{"formula": "F-43m GaSb(110) on I-42d CuAlTe2(110), fit 4", "xc": "r2SCAN+rVV10", "work of separation (WoS) [J/m²]": 0.55, "closest atomic contact across the interface [Å]": 2.32, "interface dipole [eV]": -0.08}
{"formula": "YRh4CuSn2", "sg": "No. 166", "xc": "r²SCAN", "real relative permittivity (n² − k²) at 633 nm": 7.5, "imaginary part of the dielectric constant at a wavelength of 633 nm": 19}